Simulation summary

[HSE06] Al4C2SeS in I-4, (110) face, terminated by Al over CS, from the bulk band edges: surface electron affinity = 3.77 eV
[r²SCAN+rVV10] silver zinc iodide (Ag2ZnI4) in Pmn2_1, (010) face, terminated by Ag2I2 over Zn, from the bulk band edges: surface electron affinity = 3.74 eV
[SG4] MgHgZnS3 in Imm2, (010) surface, 6.0 Å film: surface electron affinity = 3.83 eV
[r2SCAN] Ba2Ag2CoO2Se2 in I4/mmm, (105) face, terminated by a half-occupied layer of O over Ag, from the bulk band edges: surface electron affinity = 3.14 eV
[r2SCAN] Nb-Ru-Pt-Sn compound Nb2RuPtSn2 in I-42d, (101) face, terminated by a half-occupied layer of Pt over NbSn and Pt, from the bulk band edges: surface electron affinity = 4.02 eV
[r2SCAN] zinc rhodium fluoride (ZnRhF6) in R-3, (01-12) face, terminated by F over 2 F, from the bulk band edges: surface electron affinity = 8.01 eV
[r2SCAN] Cu3VTe3S in R3m, (11-20) face, terminated by CuTe over CuVTeS, from the bulk band edges: surface electron affinity = 3.72 eV
[HSE06] Sn3(PO4)F3 in R3, (11-20) face, terminated by F over Sn, from the bulk band edges: surface electron affinity = 1.99 eV